When La2LuAlO6 [R-3] is calculated with r2SCAN+D3(BJ), the unit cell volume (hexagonal axes, 30 atoms) is 378.6 Å³.